{"formula": "anti-CdCl2-type cesium oxide", "xc": "r²SCAN+SOC", "undoped conductivity over relaxation time (a, 900 K) [×10¹⁸ per Ω m s]": 0.00054, "undoped conductivity over relaxation time (c, 900 K) [×10¹⁸ per Ω m s]": 0.00047}
{"formula": "CsLuCdTe3 (cesium lutetium cadmium telluride)", "sg": "Cmcm, No. 63", "xc": "r²SCAN+SOC", "undoped conductivity over relaxation time (a, 900 K) [×10¹⁸ per Ω m s]": 0.00064, "undoped conductivity over relaxation time (b, 900 K) [×10¹⁸ per Ω m s]": 2.6e-05, "undoped conductivity over relaxation time (c, 900 K) [×10¹⁸ per Ω m s]": 0.00023}
{"formula": "ZnSnP14 (zinc tin phosphide)", "sg": "Pnma, No. 62", "xc": "r²SCAN+SOC", "remark": "The undoped crystal's own electrons and holes change the coefficient by 10 μV/K or more up to 10¹⁸ per cm³ at 900 K, and the second set's often at heavier doping and lower temperature too. Those values hang on the gap, and on giving electrons and holes the same relaxation time. r2SCAN usually makes a gap too narrow. In the DFT code and without spin-orbit coupling, HSE06 gives these bands a gap of 1.88 eV", "undoped conductivity over relaxation time (900 K) [×10¹⁸ per Ω m s]": 0.0018}
{"formula": "InGeTe3", "sg": "P-31m, No. 162", "xc": "r²SCAN+SOC", "remark": "The undoped crystal's own electrons and holes change the coefficient by 10 μV/K or more up to 10¹⁸ per cm³ at 600 K and up to 10¹⁹ at 900 K, and the second set's often at heavier doping and lower temperature too. Those values, of which some even have their sign reversed, hang on the gap, and on giving electrons and holes the same relaxation time. r2SCAN usually makes a gap too narrow. HSE06 gives these bands a gap of 0.78 eV", "undoped conductivity over relaxation time (300 K) [×10¹⁸ per Ω m s]": 5.3e-05, "undoped conductivity over relaxation time (600 K) [×10¹⁸ per Ω m s]": 0.028, "undoped conductivity over relaxation time (900 K) [×10¹⁸ per Ω m s]": 0.34}
{"formula": "RbAuBr3 (rubidium gold bromide)", "sg": "C2/m, No. 12", "xc": "HSE06+SOC", "undoped conductivity over relaxation time (best conducting, 600 K) [×10¹⁸ per Ω m s]": 0.013, "undoped conductivity over relaxation time (best conducting, 900 K) [×10¹⁸ per Ω m s]": 0.26, "undoped conductivity over relaxation time (second, 600 K) [×10¹⁸ per Ω m s]": 0.0093, "undoped conductivity over relaxation time (second, 900 K) [×10¹⁸ per Ω m s]": 0.17, "undoped conductivity over relaxation time (third, 600 K) [×10¹⁸ per Ω m s]": 0.00065, "undoped conductivity over relaxation time (third, 900 K) [×10¹⁸ per Ω m s]": 0.012}
{"formula": "black arsenic", "xc": "r²SCAN+SOC", "remark": "The undoped crystal's own electrons and holes change the coefficient by 10 μV/K or more up to 10¹⁹ per cm³ at 300 K, up to 10¹⁹ at 600 K and up to 10²⁰ at 900 K, and the second set's often at heavier doping and lower temperature too. Those values, of which some even have their sign reversed, hang on the gap, and on giving electrons and holes the same relaxation time. r2SCAN usually makes a gap too narrow. HSE06 gives these bands a gap of 0.28 eV", "undoped conductivity over relaxation time (a, 300 K) [×10¹⁸ per Ω m s]": 0.078, "undoped conductivity over relaxation time (a, 600 K) [×10¹⁸ per Ω m s]": 0.40, "undoped conductivity over relaxation time (a, 900 K) [×10¹⁸ per Ω m s]": 1.2, "undoped conductivity over relaxation time (b, 300 K) [×10¹⁸ per Ω m s]": 0.55, "undoped conductivity over relaxation time (b, 600 K) [×10¹⁸ per Ω m s]": 2.4, "undoped conductivity over relaxation time (b, 900 K) [×10¹⁸ per Ω m s]": 5.3}
{"formula": "AgCuTiTe3 (silver copper titanium telluride)", "sg": "C2/m, No. 12", "xc": "r²SCAN+SOC", "remark": "The undoped crystal's own electrons and holes change the coefficient by 10 μV/K or more up to 10¹⁹ per cm³ at 300 K, up to 10²⁰ at 600 K and up to 10²⁰ at 900 K, and the second set's often at heavier doping and lower temperature too. Those values hang on the gap, and on giving electrons and holes the same relaxation time. r2SCAN usually makes a gap too narrow. HSE06 gives these bands a gap of 0.46 eV", "undoped conductivity over relaxation time (best conducting, 300 K) [×10¹⁸ per Ω m s]": 0.79, "undoped conductivity over relaxation time (best conducting, 600 K) [×10¹⁸ per Ω m s]": 5.0, "undoped conductivity over relaxation time (best conducting, 900 K) [×10¹⁸ per Ω m s]": 11, "undoped conductivity over relaxation time (second, 300 K) [×10¹⁸ per Ω m s]": 0.47, "undoped conductivity over relaxation time (second, 600 K) [×10¹⁸ per Ω m s]": 3.0, "undoped conductivity over relaxation time (second, 900 K) [×10¹⁸ per Ω m s]": 5.8}
{"formula": "SrCuScSe2S", "sg": "Cmcm, No. 63", "xc": "HSE06+SOC", "undoped conductivity over relaxation time (a, 900 K) [×10¹⁸ per Ω m s]": 0.00042, "undoped conductivity over relaxation time (b, 900 K) [×10¹⁸ per Ω m s]": 0.00019, "undoped conductivity over relaxation time (c, 900 K) [×10¹⁸ per Ω m s]": 0.00015}
{"formula": "Ba2Ca3Bi4", "sg": "P21/c", "xc": "HSE06+SOC", "undoped conductivity over relaxation time (third, 300 K) [×10¹⁸ per Ω m s]": 0.0035, "undoped conductivity over relaxation time (third, 600 K) [×10¹⁸ per Ω m s]": 0.17, "undoped conductivity over relaxation time (third, 900 K) [×10¹⁸ per Ω m s]": 0.72}
{"formula": "Na2CuP (sodium copper phosphide)", "sg": "Cmcm, No. 63", "xc": "r²SCAN+SOC", "remark": "The undoped crystal's own electrons and holes change the coefficient by 10 μV/K or more up to 10¹⁹ per cm³ at 900 K, and the second set's often at heavier doping and lower temperature too. Those values hang on the gap, and on giving electrons and holes the same relaxation time. r2SCAN usually makes a gap too narrow. HSE06 gives these bands a gap of 1.31 eV", "undoped conductivity over relaxation time (600 K) [×10¹⁸ per Ω m s]": 0.0024, "undoped conductivity over relaxation time (900 K) [×10¹⁸ per Ω m s]": 0.072}
{"formula": "Ca2RhTaO6 (calcium rhodium tantalum oxide)", "sg": "P21/c, No. 14", "xc": "r²SCAN+SOC", "remark": "The undoped crystal's own electrons and holes change the coefficient by 10 μV/K or more up to 10¹⁸ per cm³ at 900 K, and the second set's often at heavier doping and lower temperature too. Those values hang on the gap, and on giving electrons and holes the same relaxation time. r2SCAN usually makes a gap too narrow. HSE06 gives these bands a gap of 2.93 eV; The holes are so heavy that they may hop rather than move in bands, which the calculation assumes", "undoped conductivity over relaxation time (best conducting, 900 K) [×10¹⁸ per Ω m s]": 0.0024, "undoped conductivity over relaxation time (second, 900 K) [×10¹⁸ per Ω m s]": 0.0022, "undoped conductivity over relaxation time (third, 900 K) [×10¹⁸ per Ω m s]": 0.0021}
{"formula": "Ag2SnTeS2", "sg": "Imm2", "xc": "r²SCAN+SOC", "remark": "The undoped crystal's own electrons and holes change the coefficient by 10 μV/K or more up to 10¹⁹ per cm³ at 600 K and up to 10¹⁹ at 900 K, and the second set's often at heavier doping and lower temperature too. Those values, of which some even have their sign reversed, hang on the gap, and on giving electrons and holes the same relaxation time. r2SCAN usually makes a gap too narrow. HSE06 gives these bands a gap of 0.94 eV", "undoped conductivity over relaxation time (c, 300 K) [×10¹⁸ per Ω m s]": 0.0011, "undoped conductivity over relaxation time (c, 600 K) [×10¹⁸ per Ω m s]": 0.11, "undoped conductivity over relaxation time (c, 900 K) [×10¹⁸ per Ω m s]": 0.59}